compound, symmetry, functional, result
CoMnP, P-62m, MACE-MPA-0 (machine-learned potential), unit cell volume 100.9 Å³; number of atoms in the cell 9
ScBa2Se4, I4/mmm, TM, cell volume (14 atoms) 428.6 Å³
PtSnS2Se2, C2/m, PBE+D3(BJ), volume of the unit cell 253.9 Å³; number of formula units Z 2
RhY3Mg3Si2, P-62m, PET-OMat-S (machine-learned potential), cell volume V (9 atoms) 191.4 Å³
BeSiAs2, Pmn21, SOGGA11, cell volume V (Z = 2) 150.9 Å³
In2Th2Na2N, P-3m1, r²SCAN+rVV10, cell volume V 189.3 Å³; number of atoms in the cell 7
Zn2Ni2SrBaGe4, C222, PET-OMAD-S (machine-learned potential), unit cell volume 377.5 Å³; number of formula units Z 2
SrPdScSe3, Cmcm, DFT-r2SCAN, volume of the unit cell (Z = 4) 554.4 Å³
Li6GeSbS2, I4/mmm, vdW-DF3-opt2, unit cell volume (20 atoms) 338.0 Å³
SnCd2Sr3Ge, Imm2, DFT-r2SCAN, cell volume 449.7 Å³; number of atoms in the cell 14
Ag2Mn3Cu, Pm, DFT-r2SCAN, cell volume V 91.84 Å³; number of atoms in the cell 6
RhBiO3, I4/m, DFT-r2SCAN, unit cell volume (Z = 8) 576.8 Å³
AlSb, P63/mmc, PBE+D4, cell volume V (4 atoms) 91.74 Å³
Sc2RuNi, P4/mmm, vdW-DF-cx, unit cell volume (4 atoms) 62.80 Å³; volume per atom 15.70 Å³
Pt5Pd4Co4, I4/m, DFT-PBEsol, volume of the unit cell 354.7 Å³; number of formula units Z 2
V4TiMnO14, P-1, r²SCAN+U, conventional cell volume 318.6 Å³; number of atoms in the cell 20
Rb3Ge2TaO8, P-3m1, DFT-r2SCAN, unit cell volume 230.6 Å³; number of formula units Z 1
BeK4Sb2, R-3m, DFT-r2SCAN, "cell volume (hexagonal axes, Z = 3) 852.8 Å³"
cubic K3Sb, Fm-3m, DFT-PBEsol, volume of the conventional unit cell (16 atoms) 579.9 Å³
spinel Rh2MgO4, Fd-3m, DFT-PBEsol, cell volume V (Z = 8) 631.9 Å³
Fe2PtPdNi2, P4/mmm, DFT-PBEsol, unit cell volume (Z = 1) 74.11 Å³
AlSiO3, P-31m, DFT-HSE06, unit cell volume (Z = 2) 112.4 Å³
CrTa3, P4/mmm, DFT-r2SCAN, conventional cell volume (Z = 1) 65.63 Å³
Li4Lu7HfTa4O23N, P1, DFT-r2SCAN, unit-cell volume 506.8 Å³; number of formula units Z 1